Calculated properties

Formula	Symmetry	Case	Theory	S at carrier concentration 1e+18 cm⁻³ and T = 300 K [uV/K]	S at carrier concentration 1e+19 cm⁻³ and T = 300 K [uV/K]	S at carrier concentration 1e+20 cm⁻³ and T = 300 K [uV/K]
CdZn3Se4	P-4m2	holes	HSE06 with spin–orbit coupling	469	284	136